Simulation summary

At the r2SCAN+U level, La5NiFe4O15 (C2/m) shows a calculated whole band gap of the insulating spin of 1.68 eV. At the r2SCAN+U level, MnFeO₄ (manganese iron oxide) (P2/c) shows a calculated whole band gap of the insulating spin of 1.81 eV.